First-principles data

compound  space group  theory  result
orthorhombic BCr  -  BEEF-vdW  conventional cell volume 67.04 Å³; number of formula units Z 4; volume per atom 8.380 Å³
CdPbSe2  P4/mmm  SevenNet-0 (machine-learned potential)  unit-cell volume 108.0 Å³; number of formula units Z 1
Cu2GaInO4  No. 44  r²SCAN  cell volume 395.0 Å³; number of formula units Z 4; volume per atom 12.34 Å³
KVMo2O8  P-3m1  r²SCAN+rVV10  unit cell volume (12 atoms) 189.8 Å³
HfO8PbSi2  No. 143  GGA-PBEsol  cell volume 252.6 Å³; number of atoms in the cell 12
ordered Ba0.0625Ca0.9375S  No. 229  r²SCAN  unit cell volume (64 atoms) 1521 Å³
Co4CuSn5  No. 123  PET-OMat-S (machine-learned potential)  unit cell volume (Z = 1) 164.8 Å³
CHf2N3Zr2  No. 47  PET-OMAD-S (machine-learned potential)  volume of the unit cell 94.35 Å³; number of formula units Z 1; volume per atom 11.79 Å³
Ag2Au3Rb  No. 65  r²SCAN  unit cell volume 268.0 Å³; number of atoms in the cell 12
K3Ni2O6Sb  No. 182  r²SCAN+U  volume of the unit cell (24 atoms) 306.7 Å³
Cu2EuF8Na  No. 97  r²SCAN  unit cell volume 301.7 Å³; number of atoms in the cell 24
AlNbNi  No. 38  GGA-PBE  conventional cell volume (24 atoms) 343.0 Å³